DFT results

r2SCAN run on NiPd6Pt (P4/mmm) finished: DOS at the Fermi level = 1.21 per eV per atom
r2SCAN run on tetragonal lanthanum yttrium silicide (La2YSi2) (P4/mbm, tetragonal) finished: average Bader volume per La atom = 24.2 Å^3, average Bader volume per Y atom = 23.5 Å^3, average Bader volume per Si atom = 33.1 Å^3
r2SCAN run on tetragonal intermetallic FeRh4AgGa2 (P4/mmm, tetragonal) finished: magnetization M = 0.60 μB per atom
r2SCAN+rVV10 run on rhombohedral yttrium bismuth arsenide (Y2BiAs) (R-3m, rhombohedral) finished: spectral position of the reflectivity minimum = 560 nm, reflectance at the local minimum of the reflection spectrum = 34 %